Calculated properties

ordered Mg0.5Zn0.5Po (I-42d, No. 122) by r²SCAN+rVV10 => energy above hull 15 meV/atom, cohesive energy 2.58 eV/atom, density 6.25 g/cm³, formation energy with spin-orbit coupling -0.384 eV/atom
Cu3(AsO4)2 (P-1, No. 2) by r2SCAN meta-GGA => energy above hull 0.0 meV/atom, cohesive energy 4.17 eV/atom, density 5.04 g/cm³; vs experimental value: Cu3(AsO4)2 (monoclinic, P21/c): density = 5.16 g/cm³
potassium cerium yttrium selenide (K3CeY2Se6) (C2/m, No. 12) by r²SCAN+rVV10 => energy above hull 4 meV/atom, cohesive energy 4.71 eV/atom, density 4.28 g/cm³
BaSn2IF5 (Pmma, No. 51) by r²SCAN+rVV10 => energy above hull 0.0 meV/atom, cohesive energy 4.45 eV/atom, density 5.53 g/cm³, formation energy with spin-orbit coupling -2.766 eV/atom
Tb4Si2O7S3 (I41/amd) by r2SCAN meta-GGA (remark: 4f levels left out) => energy above hull 0.0 meV/atom, density 6.39 g/cm³; vs experimental value: density = 6.336 g/cm³ (calculated from X-ray cell)
mercury cadmium fluoride (Hg2CdF6) (P4_2/mnm, No. 136) by r2SCAN meta-GGA => energy above hull 54 meV/atom, cohesive energy 2.66 eV/atom, density 7.16 g/cm³, formation energy with spin-orbit coupling -1.839 eV/atom
langbeinite K2Ni2(SO4)3 by r²SCAN+U => energy above hull 0.0 meV/atom, density 3.36 g/cm³
cesium protactinium sulfide (CsPaS3) (Pm-3m, No. 221) by r²SCAN+rVV10 => energy above hull 0.0 meV/atom, cohesive energy 5.22 eV/atom, density 5.23 g/cm³, formation energy with spin-orbit coupling -1.856 eV/atom
cesium gallium phosphide (Cs3GaP2) (P2_1/c, No. 14) by r²SCAN+rVV10 => energy above hull 0.0 meV/atom, cohesive energy 2.68 eV/atom, density 3.97 g/cm³
Cs3Ca2Br4Cl3 (Immm, No. 71) by r²SCAN+rVV10 => energy above hull 8 meV/atom, cohesive energy 3.79 eV/atom, density 3.48 g/cm³
EuGaTeO6 (P312, No. 149) by r2SCAN meta-GGA => energy above hull 0.0 meV/atom, cohesive energy 4.74 eV/atom, density 6.48 g/cm³, formation energy with spin-orbit coupling -2.039 eV/atom
sodium thallium neptunium chloride (Na2TlNpCl6) (R3, No. 146) by r²SCAN+rVV10 => energy above hull 55 meV/atom, cohesive energy 3.80 eV/atom, density 4.10 g/cm³, formation energy with spin-orbit coupling -2.017 eV/atom
Pb(BF4)2 (C2/m, No. 12) by r2SCAN meta-GGA => energy above hull 0.0 meV/atom, cohesive energy 5.01 eV/atom, density 4.90 g/cm³, formation energy with spin-orbit coupling -2.949 eV/atom
sodium thallium rhodium oxide (Na4TlRh3O8) (R-3m, No. 166) by r2SCAN meta-GGA => energy above hull 25 meV/atom, cohesive energy 4.13 eV/atom, density 6.66 g/cm³, formation energy with spin-orbit coupling -1.288 eV/atom
barium copper indium sulfide (BaCu3InS4) (Ama2, No. 40) by r2SCAN meta-GGA => energy above hull 12 meV/atom, cohesive energy 4.01 eV/atom, density 4.99 g/cm³
RbBaNpS4 (I4mm) by r²SCAN+rVV10 => energy above hull 84 meV/atom, cohesive energy 4.69 eV/atom, density 4.59 g/cm³, formation energy with spin-orbit coupling -1.796 eV/atom